Computed values

When Sr2MgS2I2 (space group I4/mmm) is calculated with GGA-PBEsol, the ΔE_f is -1.82 eV per atom.
We ran PET-OMAD-S (machine-learned potential) on Sc2TiB6 (space group P6/mmm) and found that its ΔE_f is -0.97 eV per atom.
We ran r²SCAN on Rb2InBiBr6 (space group Fm-3m) and found that its ΔE_f is -1.39 eV per atom.
We ran r²SCAN on ZrW (space group P321) and found that its ΔE_f is -0.07 eV per atom.
We ran r²SCAN on Hf2Ta2O9 (space group Amm2) and found that its ΔE_f is -3.39 eV per atom.
When EuVF6 (space group R-3) is calculated with r2SCAN+U, the ΔE_f is -3.57 eV per atom.
We ran r²SCAN on CaGa2Te4 (space group P-42m) and found that its ΔE_f is -0.70 eV per atom.
We ran GGA-PBEsol on Na2MgZrTe4 (space group P2/m) and found that its ΔE_f is -0.89 eV per atom.
We ran r2SCAN+rVV10 on V5CdC2 (space group Immm) (remark: doubtful: it includes the strain energy of another functional's geometry) and found that its ΔE_f is -0.30 eV per atom.
We ran r²SCAN on ordered LaGa0.5Al0.5O3 (space group C2/m) and found that its ΔE_f is -3.29 eV per atom.
We ran r2SCAN+rVV10 on ZrCuSiAs-type LaZnAsO and found that its ΔE_f is -2.11 eV per atom.
We ran optB88-vdW on Ti3Nb2Ru5 (space group P2/m) (remark: doubtful: it includes the strain energy of another functional's geometry) and found that its ΔE_f is -0.55 eV per atom.
When Hg2Zn2S3Se (space group R3m) is calculated with r²SCAN, the ΔE_f is -0.53 eV per atom.
We ran r²SCAN on Ti5FeSb2 (space group I4/mcm) and found that its ΔE_f is -0.44 eV per atom.
We ran r²SCAN on AgScS2 (space group R-3m) and found that its ΔE_f is -1.40 eV per atom.
When CsGdHgSe3 (space group Cmcm) is calculated with HSE06, corrected for spin-orbit coupling, the ΔE_f is -1.42 eV per atom.
When Ba5Hf4S13 (space group I4/mmm) is calculated with r2SCAN+rVV10, the ΔE_f is -2.18 eV per atom.
When CdPb3Se2STe (space group Cm) is calculated with r²SCAN, the ΔE_f is -0.54 eV per atom.
We ran MACE-MPA-0 (machine-learned potential) on HfPt6Ag (space group Cmmm) (Cmmm ordering) and found that its ΔE_f is -0.55 eV per atom.
When Cu2O(SO4) (space group C2/m) is calculated with vdW-DF3-opt2, the ΔE_f is -1.01 eV per atom. Experiment gives Cu2O(SO4) (C2/m) a formation enthalpy of -927.6 kJ/mol, or -1.202 eV/atom (298 K).
We ran r²SCAN on Mg2CoZn3 (space group R-3m) and found that its ΔE_f is -0.13 eV per atom.
When Ba2Mg4GaSi3 (space group P-4m2) is calculated with r²SCAN, the ΔE_f is -0.35 eV per atom.
When Zr3TaC4 (space group Cmmm) is calculated with r²SCAN, the ΔE_f is -0.96 eV per atom.
We ran r²SCAN on Cs6BiSbSe6 (space group R3m) and found that its ΔE_f is -1.10 eV per atom.
We ran r²SCAN on Zr4RhIr (space group I422) and found that its ΔE_f is -0.66 eV per atom.
We ran r²SCAN on Y2MgRuC (space group P4/mmm) and found that its ΔE_f is -0.38 eV per atom.
We ran SevenNet-0 (machine-learned potential) on Pt4Co4Ge (space group I4/mmm) and found that its ΔE_f is -0.11 eV per atom.
We ran r²SCAN on Na2AsH (space group I4mm) and found that its ΔE_f is -0.44 eV per atom.
We ran r2SCAN+U on BiFeO4 (space group I4_1md) and found that its ΔE_f is -1.26 eV per atom.
We ran revPBE on EuB6 (europium hexaboride) (space group Pm-3m) and found that its ΔE_f is -0.47 eV per atom.
We ran r2SCANh on MnFeO3 (space group Cc) and found that its ΔE_f is -1.93 eV per atom.
When RaBrF (space group P4/nmm) is calculated with r2SCAN+rVV10, the ΔE_f is -3.40 eV per atom.